DFT results

Compound, Symmetry, System, Theory, Remark, Highest optical phonon frequency at Γ [cm^-1]
ScTe, P63/mmc, +0.8% biaxial strain in the (0001) plane, HSE06, without LO-TO splitting, 223
tetragonal AuAg₂Zn, P4/mmm, -, PBEsol, without LO-TO splitting, 180
monoclinic Ru₂Co₂Al₇, C2/m, -, MACE-MPA-0 (machine-learned potential), doubtful: it relaxed to a cell whose proportions differ from the given one's by over 8%; without LO-TO splitting, 460
TaWSSe3, P3m1, -, rVV10, without LO-TO splitting, 354
MAX-phase Ta₂GaC, -, "+2.4% uniaxial strain along [1-100], other dimensions held", PBEsol, without LO-TO splitting, 681
tetragonal LaRuPtSi₂, P4/nmm, -, SevenNet-l3i5 (machine-learned potential), without LO-TO splitting, 336
tetragonal Ba₂SrAlO, P4/mmm, -, HSE06, without LO-TO splitting, 245
cubic HfAuZn₂, F4̄3m, -, LDA, without LO-TO splitting, 166
Mg2AsP7, P1, -, HSE06, without LO-TO splitting, 495
cubic CoNi₇, Fm3̄m, -, r2SCAN, without LO-TO splitting, 304
orthorhombic SrY₂GeN₄, Cmcm, -, r2SCAN, has imaginary modes; without LO-TO splitting, 810
cubic MgZr₃As, Pm3̄m, -, HSE06, without LO-TO splitting, 397
tetragonal Hf₂Sn, I4/mcm, -, PET-OMat-S (machine-learned potential), without LO-TO splitting, 244
trigonal CaMg₂BiAs, P3m1, -, r2SCAN+rVV10, without LO-TO splitting, 268
monoclinic BaSb₂, P2₁/m, -, r2SCAN+rVV10, without LO-TO splitting, 166
AgTlTe, Pnma, -, PBEsol, without LO-TO splitting, 142